Simulation summary

Formula & Space group & Case & Theory & Remark & Result \\
\hline
AlTa(PO$_4$)$_2$(SO$_4$) & Cc & - & DFT (r2SCAN) & - & formation energy -2.47 eV per atom \\
TiN(100)/SrCO$_3$(001) stack & - & - & r2SCAN+rVV10 with HSE06 band edges & this method failed a lab check: a barrier's change between two metals on one substrate & electron barrier 1.04 eV; hole barrier 5.36 eV \\
corundum (Al$_2$O$_3$) & - & silicon at the aluminum position next to a vacant oxygen site (SiAl–VO) & hybrid DFT (HSE06) & Si_Al–v_O can rearrange into a lower defect & binding energy (positive if they attract) (Si_Al(+1) + v_O(+2) → Si_Al–v_O(+3)) -0.81 eV; binding energy (positive if they attract) (Si_Al(+1) + v_O(+1) → Si_Al–v_O(+2)) -0.42 eV; binding energy (positive if they attract) (Si_Al(+1) + v_O(0) → Si_Al–v_O(+1)) 0.25 eV; binding energy (positive if they attract) (Si_Al(-1) + v_O(0) → Si_Al–v_O(-1)) 1.76 eV \\
NiPtS$_4$ & P2/m & absolute temperature 600 K & r2SCAN+rVV10 & - & lattice thermal conductivity 25 W/(m K); isotopically pure lattice thermal conductivity 26 W/(m K); lattice thermal conductivity in 100 nm grains 14 W/(m K); lattice thermal diffusivity 12 mm²/s; isochoric heat capacity 2.15 MJ/(m³ K); heat capacity weighted anharmonic linewidth percent of frequency 0.75 \\
Y6NiGa2 & P-62m & - & DFT (r2SCAN) & - & field gradient Vzz (Ni) 7.51 ×10²¹ V/m²; field gradient's asymmetry (Ni) 0.00; quadrupole coupling size (Ni) 29.4 MHz; highest NQR line (Ni) 14.7 MHz; field gradient Vzz (Ga) 10.1 ×10²¹ V/m²; field gradient's asymmetry (Ga) 0.00 \\
TlGdSe2 & R-3m & - & r2SCAN+rVV10 & - & bulk over shear modulus 1.74; longitudinal sound speed 3.27 km/s; transverse sound speed 1.86 km/s; mean sound speed 2.07 km/s; Debye temperature 200 K; minimum lattice thermal conductivity 0.41 W/(m K) \\
Mg4CuS5 & Immm & - & MACE-MPA-0 (machine-learned potential) & - & formation energy -1.11 eV per atom \\
Ni6ZnB2 & Immm & - & DFT (r2SCAN) & - & colour CIELAB (L*) 82; colour CIELAB (a*) -2; colour CIELAB (b*) 4; colour CIELAB (C*) 4 \\
TaMoS$_2$Se$_2$ & Pmc2$_1$ & 2D slab, 1 ML & HSE06+D3(BJ) & - & density of states within about 0.2 eV of the Fermi level 0.299 states/eV per atom \\
non-crystalline Hf–Ta–Zr–O (26 at.% Hf, 4.9 at.% Ta, 1.6 at.% Zr and 67.5 at.% O) & - & - & r2SCAN+rVV10 & a learned potential made the glass & density 9.18 g/cm³ \\
AgIn$_3$As$_2$S$_2$ & P-4m2 & - & r2SCAN+rVV10 & - & field gradient Vzz (Ag) -1.18 ×10²¹ V/m²; field gradient's asymmetry (Ag) 0.00; field gradient Vzz (As) 1.81 ×10²¹ V/m²; field gradient's asymmetry (As) 0.36; quadrupole coupling size (As) 13.6 MHz; highest NQR line (As) 6.96 MHz \\
Sn4PbGeSi2 & Cm & - & DFT (r2SCAN) & - & density of states within about 0.2 eV of the Fermi level 0.079 states/eV per atom \\
Sc$_6$PdAs$_2$Se$_3$ & C2/m & - & DFT (r2SCAN) & - & reflectance (450 nm) 33 %; reflectance (550 nm) 31 %; reflectance (633 nm) 27 %; reflectance (650 nm) 27 % \\
Rb2CdU3S8 & R3m & - & r2SCAN+rVV10 & - & other spins edge below the valence band top 1.62 eV; other spins edge above the conduction band bottom 0.84 eV \\
C$_{13}$H$_{15}$NO$_2$ & P-1 & - & r2SCAN+rVV10 & - & elastic constant (C11) 22.2 GPa; elastic constant (C12) 9.6 GPa; elastic constant (C13) 12.1 GPa; elastic constant (C22) 17.4 GPa; elastic constant (C23) 8.6 GPa; elastic constant (C33) 31.5 GPa \\
3R-MoS$_2$ & R3m & at 2 GPa & DD-RSH-CAM & - & calculated band gap 1.25 eV \\